Calculated properties

formula	symmetry	theory	remark	result
tetragonal GaNi₁₅Cr₄	No. 123	r2SCAN	-	conventional cell volume 219.6 Å³; number of atoms in the cell 20
trigonal Ni₂IrSb₆	No. 162	r2SCAN	-	conventional cell volume (9 atoms) 194.3 Å³
rhombohedral Pb₃MgS₄	No. 166	PET-OMAD-S (machine-learned potential)	-	conventional cell volume (hexagonal axes) 565.3 Å³; number of atoms in the cell 24
AuPd3In	Cm	PBE	-	conventional cell volume 172.0 Å³; number of formula units Z 2; volume per atom 17.20 Å³
tetragonal AlY₅S₄	No. 87	r²SCAN+rVV10	-	conventional cell volume (20 atoms) 444.6 Å³; volume per atom 22.23 Å³
cubic InZr₃	No. 221	r2SCAN	-	conventional cell volume (Z = 1) 89.08 Å³
orthorhombic Al₂Ga₃Hf₃	No. 47	r2SCAN	-	conventional cell volume (8 atoms) 141.0 Å³
AgFeS2	I-42d	r2SCAN	-	conventional cell volume (Z = 4) 332.3 Å³; volume per atom 20.77 Å³
orthorhombic PaCrNaS₄	No. 74	r2SCAN	-	conventional cell volume 645.1 Å³; number of formula units Z 4; volume per atom 23.04 Å³
monoclinic Ag₂CO₃	No. 12	PBE+D3	doubtful: it relaxed to a cell whose proportions differ from the given one's by over 8%	conventional cell volume 315.7 Å³; number of atoms in the cell 24; volume per atom 13.16 Å³
beta′-ZnCu	-	r²SCAN+rVV10	-	conventional cell volume (2 atoms) 24.54 Å³
F	R-3m	BLYP+D3	-	conventional cell volume (hexagonal axes, 6 atoms) 87.57 Å³
tetragonal Rh₅Ni₃	No. 123	PBEsol	-	conventional cell volume (Z = 1) 99.19 Å³
SrNi2Ga2	Fddd	PET-OMat-S (machine-learned potential)	-	conventional cell volume 759.1 Å³; number of atoms in the cell 40; volume per atom 18.98 Å³
orthorhombic Ni₂Co	No. 69	PBEsol	-	conventional cell volume (Z = 4) 124.5 Å³
rhombohedral AuPd₂Ni₃Se₈	No. 160	r2SCAN	-	conventional cell volume (hexagonal axes) 828.2 Å³; number of atoms in the cell 42
CaB2O4	Cccm	HSE06	-	conventional cell volume (Z = 4) 270.6 Å³; volume per atom 9.665 Å³
monoclinic Hg₃Tl₂Se₄	No. 15	LDA	-	conventional cell volume (Z = 4) 922.3 Å³; volume per atom 25.62 Å³
TaTiW6	P4/mmm	MACE-MPA-0 (machine-learned potential)	-	conventional cell volume 130.4 Å³; number of formula units Z 1
rhombohedral WSeS	No. 160	r²SCAN+rVV10	-	conventional cell volume (hexagonal axes, 9 atoms) 173.6 Å³
hexagonal antiperovskite Ba₃NBi	-	PBE	-	conventional cell volume (Z = 2) 355.1 Å³
triclinic Mn₁₂NiCl₂₁F₅	No. 1	r²SCAN+U+rVV10	-	conventional cell volume 844.7 Å³; number of formula units Z 1; volume per atom 21.66 Å³
orthorhombic Al₂CoY	No. 63	MACE-MPA-0 (machine-learned potential)	-	conventional cell volume (Z = 4) 282.5 Å³; volume per atom 17.65 Å³
rhombohedral Al₃YO₆	No. 146	WC	-	conventional cell volume (hexagonal axes) 290.4 Å³; number of formula units Z 3